DFT results

BaMnO4 in P212121
functional: r2SCAN+U
effective density of valence states at 300 K: 8.6e+20 per cm³
distance to the next valence band of its spin: 0.00 eV
distance to the valence top of the other spin: 1.38 eV

BaYSe2H in P4/mmm
functional: r2SCAN meta-GGA
calculated band gap: 1.9 eV

Rb2TeO3 in P321, +1.5% biaxial strain in the (0001) plane
functional: HSE06 hybrid DFT
lattice constant a: 6.664 Å
lattice constant c: 7.527 Å
density: 3.975 g/cm³
mean distance to the nearest neighbour: 2.231 Å
shortest distance from Rb to its first shell of neighbours: 2.880 Å
longest distance from Rb to its first shell of neighbours: 3.203 Å

CaAuSi in P4/nmm
functional: MACE-MPA-0 (machine-learned potential)
remark: without LO-TO splitting
highest zone-center phonon frequency: 247 cm⁻¹

RbTaP2O8 in C2/m
functional: HSE06 hybrid DFT
remark: doubtful
mean electron effective mass: 1.11 electron masses

La2PtO4 in Cmce
functional: r2SCAN meta-GGA
strongest infrared line: 317 cm-1
strongest infrared line's intensity: 1211 km/mol
total infrared intensity: 5871 km/mol
highest polar longitudinal frequency: 585 cm-1

(210) Mg2Au surface in Pnma
functional: the study of adsorption in HSE06 (starting from r2SCAN's structures)
adsorption energy of H by HSE06: -0.214 eV
adsorption energy of CO by HSE06: -0.24 eV
adsorption energy of H less that of CO by HSE06: 0.02 eV

Ge8S3Se5 in P1, neutral S vacancy (site 1 of 2), 32-atom cell, from the pure elements
functional: r2SCAN+rVV10
formation energy: 2.6 eV

(100) Ba3Al2Sn2 surface in Immm, 9.1 Å film
functional: GGA-PBEsol
work function: 2.9 eV

ErSb(100)/RbGeI3(110) stack
functional: r2SCAN+rVV10 with HSE06 band edges
remark: this method failed a lab check: a barrier's change between two metals on one substrate; 4f levels left out
electron barrier: -0.01 eV
hole barrier: 0.37 eV

ZrRh2Au in P4/mmm
functional: r2SCAN meta-GGA
reflectance (450 nm): 60 %
reflectance (550 nm): 59 %
reflectance (633 nm): 57 %
reflectance (650 nm): 56 %

PdS2 in C2/m, at 300 K
functional: r2SCAN+rVV10
lattice thermal conductivity within one 100 nm grain (a): 0.68 W/(m K)
lattice thermal conductivity within one 100 nm grain (b): 23 W/(m K)
lattice thermal conductivity within one 100 nm grain (c): 8.9 W/(m K)

Y6TcO12 in R-3
functional: HSE06 hybrid DFT
calculated least direct gap: 1.64 eV

Zn2SeTe in P3m1, at 2 GPa
functional: Stillinger-Weber (force field)
lowest optical phonon at the zone centre (negative if imaginary): 31.00 cm⁻¹

non-crystalline Ge0.72Si0.15Bi0.13O1.94
functional: r2SCAN+rVV10
remark: a learned potential made the glass
density: 4.043 g/cm³
Young's modulus: 44.035 GPa
mean coordination of the cations: 4.095
mean bond length: 1.789 Å
formation energy: -1.869 eV/atom

Al(111)/K2SO4(001)
functional: r2SCAN+rVV10
shortest distance across: 1.99 Å
interface dipole: 2.57 eV